Calculated properties

Compound; Symmetry; Theory; Result
LaAsSe; P2₁/m; r2SCAN+rVV10; unit cell volume (12 atoms) 308.6 Å³
MnCoCuO₄; C222₁; r2SCAN+U; "unit cell volume (Z = 8) 575.7 Å³; volume per atom 10.28 Å³"
WTiTe4; Cm; LDA; "unit cell volume 297.0 Å³; number of atoms in the cell 12; volume per atom 24.75 Å³"
AlB2-type ZrB₂; -; LAK; unit cell volume (Z = 1) 31.38 Å³
PtSnHfSe₃S₃; P1; r2SCAN+rVV10; "unit cell volume 213.2 Å³; number of atoms in the cell 9; volume per atom 23.69 Å³"
HfScSb; P4/nmm; r²SCAN; "unit cell volume (Z = 2) 137.0 Å³; volume per atom 22.83 Å³"
SiGe₃; P4̄m2; PET-MAD-S 1.6 (machine-learned potential); "unit cell volume 88.49 Å³; number of formula units Z 1"
Ag₄CaSb₂; R3̄m; HSE; "unit cell volume (hexagonal axes, Z = 3) 474.7 Å³; volume per atom 22.61 Å³"